crystal, symmetry, functional, remark, formation energy from the elements [eV/atom]
monoclinic AlMn6CaGe5, Cm, r2SCAN meta-GGA, -, -0.22
orthorhombic Al2SrSe4, Cccm, AM05, doubtful: it includes the strain energy of another functional's geometry, -1.23